First-principles data

Task: estimate the DFT (PBEsol) result for tetragonal BaIrPdIn2 (space group P4/nmm, #129).
Answer: unit cell volume (Z = 2) 234.6 Å³

Task: estimate the DFT (PBEsol) result for monoclinic Mo2S3 (space group P2_1/m, #11).
Answer: cell volume 159.2 Å³ and number of atoms in the cell 10

Task: estimate the DFT (PBE) result for orthorhombic AgCu5Al2 (space group Amm2, #38).
Answer: unit cell volume (16 atoms) 213.6 Å³

Task: estimate the rev-vdW-DF2 result for P2H3I3 (space group Cm).
Answer: unit cell volume (16 atoms) 395.0 Å³